Calculated properties

With r²SCAN, we obtain for 57Fe Mössbauer spectroscopy of Fe3Al2Si4 in Cmcm, no. 63 a ⟨δ⟩ relative to α-Fe of 0.09 mm/s.